Q: What does DFT (PBEsol) give for Mn$_5$N (space group P-6m2)?
A: The density is 8.48 g/cm³, the energy above competing phases is 36 meV/atom and the states at Fermi level is 1.03 per eV per atom.

Task: estimate the r2SCAN+rVV10 result for amorphous Ge$_{22}$Te$_5$Se$_{66}$S$_7$ (at.%) (remark: a learned potential made the glass).
Answer: density 4.13 g/cm³

Task: estimate the r2SCAN meta-GGA result for RbPd$_4$Sb$_{12}$ (space group Im-3).
Answer: density 7.42 g/cm³, energy above competing phases 12 meV/atom, cohesive energy 3.10 eV/atom and states at Fermi level 0.55 per eV per atom

Q: What does r2SCAN+rVV10 give for amorphous Ta$_2$O$_5$–ZrO$_2$ (34.2 mol% Ta$_2$O$_5$, 65.8 mol% ZrO$_2$) (remark: a learned potential made the glass)?
A: The density is 6.881 g/cm³, the Young's modulus is 114.930 GPa, the mean coordination of the cations is 6.234, the mean bond length is 2.058 Å and the formation energy is -3.325 eV/atom.